Simulation summary

1. Ca₅Ge₃ [I4/mcm, No. 140], wavelength: 225, thickness: 10: r²SCAN flat-surface absorptance averaged over the solar spectrum 57 %, visible light transmittance of a film 10 nm thick 22 %, spectral bandwidth of optical hyperbolicity 0.00 eV, polarization contrast in reflectance at 225 nm 1 points